Computed values

crystalline Ir on top of a-Al2O3, with 2 interfacial O atoms per nm² by r2SCAN with HSE06 band edges (remark: a learned potential made the glass; doubtful) → p-SBH 2.971 eV